| crystal | symmetry | theory | result |
|---|---|---|---|
| Cd₃Sc | #194 | r²SCAN | unit cell volume 168.8 Å³; number of atoms in the cell 8 |
| HfS | #194 | GGA-PBEsol | unit cell volume (4 atoms) 65.91 Å³; volume per atom 16.48 Å³ |